compound	symmetry	case	theory	remark	magneto-crystalline anisotropy energy per atom (positive values indicate an easy axis) [meV per atom]	magnetocrystalline anisotropy constant K (K > 0 for an easy axis) [MJ/m³]
MnCu3Te4	P-42m	on the lattice of MnFe3Te4	GGA-PBEsol	doubtful	0.014	0.099